Calculated properties

Q: What does r²SCAN+rVV10 give for C13H13NO5 [Pc]?
A: The electron mass 2° off the c-axis is 5.0 m₀, the electron effective mass along [010] is 8.2 m₀ and the electron effective mass at 2° from the normal to the bc plane is 33 m₀.

Task: estimate the HSE result for the F_O–V_N complex in sinoite (Si2N2O) (remark: F_O–v_N(0) can rearrange into a lower defect; F_O–v_N can rearrange into a lower defect).
Answer: metastable ε(1+/0) − E_v 2.13 eV and metastable E_c − ε(1+/0) 4.47 eV